When VCoP (Pnma, No. 62) is calculated with r2SCAN + spin-orbit coupling, the magnetic anisotropy constant K is 0.059 MJ/m³ and the anisotropy energy E_ani is 0.012 meV per magnetic atom.
We ran r2SCAN+rVV10 shifted to the HSE06 gap on TaCl₄F (I4̄, No. 82) and found that its ordinary refractive index at 589 nm is 1.88 and its index of refraction along c at a wavelength of 589 nm is 2.07.
We ran r2SCAN+rVV10 on AlOCl (Pmmn) and found that its √⟨u²⟩ per Cartesian component for Al at 0 K is 0.045 Å, its √⟨u²⟩ per Cartesian component for O at 0 K is 0.051 Å and its √⟨u²⟩ per Cartesian component for Cl at 0 K is 0.053 Å.
When Zr₄CoAu (P4/mmm, No. 123) is calculated with r²SCAN, the average Zr Bader charge is 0.70 e, the average Co Bader charge is -1.38 e and the average Au Bader charge is -1.43 e.
When V5O6(BO3) (Cmc21) is calculated with r2SCAN+U, the energy above the ground-state hull is 83 meV atom⁻¹ and the D_calc is 3.50 g/cc.
We ran rSCAN on Rb2NaP (P63/mmc) (+0.75% biaxial strain in the (0001) plane) and found that its atomic volume is 34.1 Å³/atom.
We ran HSE06 on cubic boron phosphide (sheared by +3% between the [110] and [001] axes) and found that its minimum optical phonon frequency ω_min at the Γ point (imaginary modes negative) is 825.9 1/cm.
When mobile holes (h⁺) in BaSmCuS₃ (Cmcm, No. 63) is calculated with r2SCAN + spin-orbit coupling, the S at carrier concentration 1e+18 cm⁻³ and T = 300 K is 525 μV K⁻¹, the S at carrier concentration 1e+19 cm⁻³ and T = 300 K is 331 μV K⁻¹, the S at carrier concentration 1e+20 cm⁻³ and T = 300 K is 171 μV K⁻¹ and the S at carrier concentration 1e+21 cm⁻³ and T = 300 K is 74 μV K⁻¹.
When n-type conduction in Ba₄BiAsO (I4mm, No. 107) is calculated with HSE06 + spin-orbit coupling, the S at carrier concentration 1e+18 cm⁻³ and T = 900 K is -388 μV K⁻¹, the S at carrier concentration 1e+19 cm⁻³ and T = 900 K is -306 μV K⁻¹ and the S at carrier concentration 1e+20 cm⁻³ and T = 900 K is -142 μV K⁻¹.
When YZn₄Ge₂ (Cmc2₁, No. 36) is calculated with r²SCAN, the D_calc is 6.50 g/cc, the ΔE vs. competing phases is 58 meV atom⁻¹, the atomisation energy per atom is 2.84 eV per atom and the total DOS at the Fermi energy is 0.22 per eV per atom.
We ran r²SCAN on the Ni 2p photoelectron line of L10 NiPt (reference: NiAl, in space group 221) and found that its Fermi-level-referenced binding energy (BE) is 851.80 eV, its core-level shift is -1.00 eV, its core-level binding energy shift due to initial-state effects is -0.09 eV and its screening correction to the initial-state core-level shift is -0.91 eV.
When Sr₂Rh₃PdBi₄ (P4̄m2, No. 115) is calculated with r2SCAN+rVV10, the ε″ (interband, 0.5 eV) is 56, the ε″ (interband, 0.75 eV) is 46, the ε″ (interband, 1 eV) is 32, the ε″ (interband, 1.25 eV) is 22, the ε″ (interband, 1.5 eV) is 13 and the ε″ (interband, 2 eV) is 9.4.
We ran r2SCAN+rVV10 on GeO (germanium monoxide) (Pmn2₁, No. 31) and found that its specific heat at constant volume at 298 K is 0.463 J/(g K).
We ran r²SCAN on the (010) surface of Hg3SSe2 (Cc) (6.4 Å film) and found that its calculated energy band gap is 0.93 eV.
When a-Al₂HfO₅ is calculated with r2SCAN+rVV10 (remark: a learned potential made the glass), the specific heat capacity in the harmonic approximation at 100 K is 0.149 J/(g K), the specific heat capacity in the harmonic approximation at 150 K is 0.242 J/(g K), the specific heat capacity in the harmonic approximation at 200 K is 0.323 J/(g K), the specific heat capacity in the harmonic approximation at 250 K is 0.388 J/(g K), the specific heat capacity in the harmonic approximation at room temperature is 0.438 J/(g K) and the specific heat capacity in the harmonic approximation at 400 K is 0.505 J/(g K).
When Hf3Au5 (P4/mmm) is calculated with r²SCAN, the 5d-projected electron count per Hf site in the occupied bands is 3.1, the centre of gravity of the occupied Hf 5d states with respect to the Fermi energy is -3.17 eV, the 5d-projected electron count per Au site in the occupied bands is 9.5 and the centre of gravity of the occupied Au 5d states with respect to the Fermi energy is -5.62 eV.